First-principles data

C14H12N4O3S (P21) / r2SCAN+rVV10 shifted to the HSE06 gap / E_onset (direct absorption, α = 1/μm): 2.97 eV / computed absorption onset relative to the band gap: 0.03 eV / E_onset (direct absorption, α = 10/μm): 4.10 eV / direct contribution to the absorption coefficient at 589 nm: 0.00 per μm / theoretical maximum power conversion efficiency of a 0.5 μm thick solar cell from direct absorption: 4.1 %
Ba2Sc2(B2O5)(BO3)2 (C2/c) / r2SCAN shifted to the HSE06 gap / E_onset (direct absorption, α = 1/μm): 6.36 eV / computed absorption onset relative to the band gap: 1.04 eV / E_onset (direct absorption, α = 10/μm): 6.75 eV / direct contribution to the absorption coefficient at 589 nm: 0.00 per μm / theoretical maximum power conversion efficiency of a 0.5 μm thick solar cell from direct absorption: 0.0 %
Be3SrO4 (P-62c) / r2SCAN shifted to the HSE06 gap / E_onset (direct absorption, α = 1/μm): 6.16 eV / computed absorption onset relative to the band gap: 0.43 eV / E_onset (direct absorption, α = 10/μm): 6.80 eV / direct contribution to the absorption coefficient at 589 nm: 0.00 per μm / theoretical maximum power conversion efficiency of a 0.5 μm thick solar cell from direct absorption: 0.0 %
CdH2P2O7 (C2/c) / r2SCAN shifted to the HSE06 gap / E_onset (direct absorption, α = 1/μm): 6.94 eV / computed absorption onset relative to the band gap: 0.43 eV / E_onset (direct absorption, α = 10/μm): 8.12 eV / direct contribution to the absorption coefficient at 589 nm: 0.00 per μm / theoretical maximum power conversion efficiency of a 0.5 μm thick solar cell from direct absorption: 0.0 %
PbLiCsBr4 (P21/m) / r2SCAN+rVV10 shifted to the HSE06 gap / E_onset (direct absorption, α = 1/μm): 4.43 eV / computed absorption onset relative to the band gap: 0.05 eV / E_onset (direct absorption, α = 10/μm): 4.71 eV / direct contribution to the absorption coefficient at 589 nm: 0.00 per μm / theoretical maximum power conversion efficiency of a 0.5 μm thick solar cell from direct absorption: 0.0 %
TaAgSrS4 (P21/m) / r2SCAN+rVV10 shifted to the HSE06 gap / E_onset (direct absorption, α = 1/μm): 3.19 eV / computed absorption onset relative to the band gap: 0.31 eV / E_onset (direct absorption, α = 10/μm): 3.32 eV / direct contribution to the absorption coefficient at 589 nm: 0.00 per μm / theoretical maximum power conversion efficiency of a 0.5 μm thick solar cell from direct absorption: 2.6 %
AlInO3 (R-3) / r2SCAN shifted to the HSE06 gap / E_onset (direct absorption, α = 1/μm): 4.54 eV / computed absorption onset relative to the band gap: 0.21 eV / E_onset (direct absorption, α = 10/μm): 5.25 eV / direct contribution to the absorption coefficient at 589 nm: 0.00 per μm / theoretical maximum power conversion efficiency of a 0.5 μm thick solar cell from direct absorption: 0.0 %
ScGaMoO6 (P42nm) / r2SCAN shifted to the HSE06 gap / E_onset (direct absorption, α = 1/μm): 3.42 eV / computed absorption onset relative to the band gap: 0.55 eV / E_onset (direct absorption, α = 10/μm): 3.71 eV / direct contribution to the absorption coefficient at 589 nm: 0.00 per μm / theoretical maximum power conversion efficiency of a 0.5 μm thick solar cell from direct absorption: 1.6 %
Ag2TlAsO4 (I-42m) / r2SCAN shifted to the HSE06 gap / E_onset (direct absorption, α = 1/μm): 3.29 eV / computed absorption onset relative to the band gap: 0.25 eV / E_onset (direct absorption, α = 10/μm): 4.14 eV / direct contribution to the absorption coefficient at 589 nm: 0.00 per μm / theoretical maximum power conversion efficiency of a 0.5 μm thick solar cell from direct absorption: 2.0 %
LaCsO2 (P63/mmc) / r2SCAN shifted to the HSE06 gap / E_onset (direct absorption, α = 1/μm): 4.55 eV / computed absorption onset relative to the band gap: 0.29 eV / E_onset (direct absorption, α = 10/μm): 5.39 eV / direct contribution to the absorption coefficient at 589 nm: 0.00 per μm / theoretical maximum power conversion efficiency of a 0.5 μm thick solar cell from direct absorption: 0.0 %
triplite-type Co2(PO4)F (C2/c) / r2SCAN+U shifted to the HSE06 gap / E_onset (direct absorption, α = 1/μm): 4.99 eV / computed absorption onset relative to the band gap: 0.09 eV / E_onset (direct absorption, α = 10/μm): 6.20 eV / direct contribution to the absorption coefficient at 589 nm: 0.00 per μm / theoretical maximum power conversion efficiency of a 0.5 μm thick solar cell from direct absorption: 0.0 %
PrCeLi2O2Te2 (P4mm) / r2SCAN shifted to the HSE06 gap (remark: 4f levels left out) / E_onset (direct absorption, α = 1/μm): 2.92 eV / computed absorption onset relative to the band gap: 0.21 eV / E_onset (direct absorption, α = 10/μm): 5.20 eV / direct contribution to the absorption coefficient at 589 nm: 0.00 per μm / theoretical maximum power conversion efficiency of a 0.5 μm thick solar cell from direct absorption: 3.3 %
C15H13NO5 (P1) / r2SCAN+rVV10 shifted to the HSE06 gap / E_onset (direct absorption, α = 1/μm): 3.41 eV / computed absorption onset relative to the band gap: 0.19 eV / E_onset (direct absorption, α = 10/μm): 4.12 eV / direct contribution to the absorption coefficient at 589 nm: 0.00 per μm / theoretical maximum power conversion efficiency of a 0.5 μm thick solar cell from direct absorption: 1.4 %
C19H20O4 (P1) / r2SCAN+rVV10 shifted to the HSE06 gap / E_onset (direct absorption, α = 1/μm): 5.01 eV / computed absorption onset relative to the band gap: 0.04 eV / E_onset (direct absorption, α = 10/μm): 5.31 eV / direct contribution to the absorption coefficient at 589 nm: 0.00 per μm / theoretical maximum power conversion efficiency of a 0.5 μm thick solar cell from direct absorption: 0.0 %
Yb2CuS2O14Te2 (P-1) / r2SCAN shifted to the HSE06 gap / E_onset (direct absorption, α = 1/μm): 4.19 eV / computed absorption onset relative to the band gap: 0.06 eV / E_onset (direct absorption, α = 10/μm): 4.19 eV / direct contribution to the absorption coefficient at 589 nm: 0.00 per μm / theoretical maximum power conversion efficiency of a 0.5 μm thick solar cell from direct absorption: 0.0 %
C8H6N4O8 (P21/c) / r2SCAN+rVV10 shifted to the HSE06 gap / E_onset (direct absorption, α = 1/μm): 4.86 eV / computed absorption onset relative to the band gap: 0.02 eV / E_onset (direct absorption, α = 10/μm): 4.94 eV / direct contribution to the absorption coefficient at 589 nm: 0.00 per μm / theoretical maximum power conversion efficiency of a 0.5 μm thick solar cell from direct absorption: 0.0 %
K3SbSeS3 (R3c) / r2SCAN+rVV10 shifted to the HSE06 gap / E_onset (direct absorption, α = 1/μm): 3.37 eV / computed absorption onset relative to the band gap: 0.24 eV / E_onset (direct absorption, α = 10/μm): 3.62 eV / direct contribution to the absorption coefficient at 589 nm: 0.00 per μm / theoretical maximum power conversion efficiency of a 0.5 μm thick solar cell from direct absorption: 1.8 %
LaRbCs2Cl6 (C2/m) / r2SCAN+rVV10 shifted to the HSE06 gap / E_onset (direct absorption, α = 1/μm): 6.69 eV / computed absorption onset relative to the band gap: 0.20 eV / E_onset (direct absorption, α = 10/μm): 6.75 eV / direct contribution to the absorption coefficient at 589 nm: 0.00 per μm / theoretical maximum power conversion efficiency of a 0.5 μm thick solar cell from direct absorption: 0.0 %
C18S2F10 (P-1) / r2SCAN+rVV10 shifted to the HSE06 gap / E_onset (direct absorption, α = 1/μm): 3.04 eV / computed absorption onset relative to the band gap: 0.16 eV / E_onset (direct absorption, α = 10/μm): 3.09 eV / direct contribution to the absorption coefficient at 589 nm: 0.00 per μm / theoretical maximum power conversion efficiency of a 0.5 μm thick solar cell from direct absorption: 4.3 %
CaMn2(P2O7)2 (P1) / r2SCAN+U shifted to the HSE06 gap / E_onset (direct absorption, α = 1/μm): 3.59 eV / computed absorption onset relative to the band gap: 0.39 eV / E_onset (direct absorption, α = 10/μm): 4.30 eV / direct contribution to the absorption coefficient at 589 nm: 0.00 per μm / theoretical maximum power conversion efficiency of a 0.5 μm thick solar cell from direct absorption: 1.0 %
Na2S2O6·2H2O (Pnma) / r2SCAN shifted to the HSE06 gap / E_onset (direct absorption, α = 1/μm): 7.35 eV / computed absorption onset relative to the band gap: 0.01 eV / E_onset (direct absorption, α = 10/μm): 7.41 eV / direct contribution to the absorption coefficient at 589 nm: 0.00 per μm / theoretical maximum power conversion efficiency of a 0.5 μm thick solar cell from direct absorption: 0.0 %
VSrRbCl6 (P312) / r2SCAN+U+rVV10 shifted to the HSE06 gap / E_onset (direct absorption, α = 1/μm): 4.11 eV / computed absorption onset relative to the band gap: 1.06 eV / E_onset (direct absorption, α = 10/μm): 4.79 eV / direct contribution to the absorption coefficient at 589 nm: 0.00 per μm / theoretical maximum power conversion efficiency of a 0.5 μm thick solar cell from direct absorption: 0.5 %
Cs4B9Se9 (P-1) / r2SCAN+rVV10 shifted to the HSE06 gap / E_onset (direct absorption, α = 1/μm): 3.49 eV / computed absorption onset relative to the band gap: 0.16 eV / E_onset (direct absorption, α = 10/μm): 3.96 eV / direct contribution to the absorption coefficient at 589 nm: 0.00 per μm / theoretical maximum power conversion efficiency of a 0.5 μm thick solar cell from direct absorption: 1.3 %
La3Ge6N11 (P4bm) / r2SCAN shifted to the HSE06 gap / E_onset (direct absorption, α = 1/μm): 4.52 eV / computed absorption onset relative to the band gap: 0.26 eV / E_onset (direct absorption, α = 10/μm): 4.80 eV / direct contribution to the absorption coefficient at 589 nm: 0.00 per μm / theoretical maximum power conversion efficiency of a 0.5 μm thick solar cell from direct absorption: 0.0 %
zirconium oxide (Pnma) / r2SCAN shifted to the HSE06 gap / E_onset (direct absorption, α = 1/μm): 6.10 eV / computed absorption onset relative to the band gap: 0.29 eV / E_onset (direct absorption, α = 10/μm): 6.26 eV / direct contribution to the absorption coefficient at 589 nm: 0.00 per μm / theoretical maximum power conversion efficiency of a 0.5 μm thick solar cell from direct absorption: 0.0 %